DFT results

[DFT (r2SCAN)] a-Ge0.15Te0.1Se0.75 (remark: a learned potential made the glass): static dielectric constant = 9.960
[DFT (r2SCAN)] a-Ge0.37Te0.63 (remark: a learned potential made the glass): static dielectric constant = 25.9
[DFT (r2SCAN)] amorphous In60Ga17Zn13W10 oxide (remark: a learned potential made the glass): static dielectric constant = 14.973
[DFT (r2SCAN)] amorphous Si29In17Te54 (remark: a learned potential made the glass): static dielectric constant = 18.350
[DFT (r2SCAN)] a-As0.33Sb0.26Se0.41 (remark: a learned potential made the glass): static dielectric constant = 22.399
[DFT (r2SCAN)] a-Si-H (42 at.% H, balance Si, 1.797 g/cm3) (remark: a learned potential made the glass): static dielectric constant = 9.342
[DFT (r2SCAN)] a-Hf0.65Si0.22Y0.13O1.935 (remark: a learned potential made the glass): static dielectric constant = 14.661
[DFT (r2SCAN)] a-Nb0.47Ti0.38Si0.15O2.235 (remark: a learned potential made the glass): static dielectric constant = 18.544